Calculated properties

According to r²SCAN, the (112̄0) surface of SiBCP in P3m1 has a surface formation energy of 2.58 J/m^2.

At the r2SCAN+rVV10 level, the (331) surface of zinc-blende GaAs in F-43m (remark: may be polar) shows a surface formation energy of 1.13 J/m^2. Experiment gives GaAs (F-43m) a surface energy of 0.87 J/m² ((110) face, fracture energy, fracture experiments).